First-principles data

[HSE06 with spin–orbit coupling] β-ZnC₂O₄, valence-band holes: Seebeck coefficient α for a doping density of 1e+18/cm³ at 900 K = 799 μV/K, Seebeck coefficient α for a doping density of 1e+19/cm³ at 900 K = 601 μV/K, Seebeck coefficient α for a doping density of 1e+20/cm³ at 900 K = 403 μV/K, Seebeck coefficient α for a doping density of 1e+21/cm³ at 900 K = 206 μV/K
[r2SCAN with spin–orbit coupling] half-Heusler BiNiY, mobile electrons (remark: The undoped crystal's own electrons and holes change the coefficient by 10 μV/K or more up to 10¹⁸ per cm³ at 300 K, up to 10²⁰ at 600 K and up to 10²⁰ at 900 K, and the second set's often at heavier doping and lower temperature too. Those values, of which some even have their sign reversed, hang on the gap, and on giving electrons and holes the same relaxation time. HSE06 gives these bands a gap of 0.17 eV): Seebeck coefficient α for a doping density of 1e+18/cm³ at 900 K = -15 μV/K, Seebeck coefficient α for a doping density of 1e+19/cm³ at 900 K = -41 μV/K, Seebeck coefficient α for a doping density of 1e+20/cm³ at 900 K = -212 μV/K, Seebeck coefficient α for a doping density of 1e+21/cm³ at 900 K = -146 μV/K
[r2SCAN with spin–orbit coupling] TiHfS₄ (space group P2/m, No. 10), valence-band holes (remark: The undoped crystal's own electrons and holes change the coefficient by 10 μV/K or more up to 10¹⁹ per cm³ at 600 K and up to 10¹⁹ at 900 K, and the second set's often at heavier doping and lower temperature too. Those values hang on the gap, and on giving electrons and holes the same relaxation time. r2SCAN usually makes a gap too narrow. HSE06 gives these bands a gap of 1.08 eV): Seebeck coefficient α for a doping density of 1e+18/cm³ at 900 K = 99 μV/K, Seebeck coefficient α for a doping density of 1e+19/cm³ at 900 K = 227 μV/K, Seebeck coefficient α for a doping density of 1e+20/cm³ at 900 K = 302 μV/K, Seebeck coefficient α for a doping density of 1e+21/cm³ at 900 K = 132 μV/K
[r2SCAN with spin–orbit coupling] SnBeN₂ (space group Pna2₁, No. 33), mobile electrons: Seebeck coefficient α for a doping density of 1e+18/cm³ at 900 K = -455 μV/K, Seebeck coefficient α for a doping density of 1e+19/cm³ at 900 K = -262 μV/K, Seebeck coefficient α for a doping density of 1e+20/cm³ at 900 K = -104 μV/K